compound  theory  total magnetic moment [μB per formula unit]
B2 cobalt monosilicide  DFT (LDA)  0.18